r2SCAN gives Mg₃InAl (Pnma) a plasma energy of 6.35 eV, a Fermi velocity v_F (rms) of 9.34 ×10⁵ m/s, a resistivity–mean free path product (ρλ) of 12.0 ×10⁻¹⁶ Ω m², a smallest intraband plasma frequency of 5.43 eV, a maximum plasma energy ħω_p of 7.23 eV and a best-axis ρλ of 9.67 ×10⁻¹⁶ Ω m².

r2SCAN predicts that FeNiGe (P63/mmc) has a plasma energy of 2.48 eV, a Fermi velocity v_F (rms) of 2.49 ×10⁵ m/s, a resistivity–mean free path product (ρλ) of 21.6 ×10⁻¹⁶ Ω m², a smallest intraband plasma frequency of 2.15 eV, a maximum plasma energy ħω_p of 3.04 eV and a best-axis ρλ of 15.6 ×10⁻¹⁶ Ω m².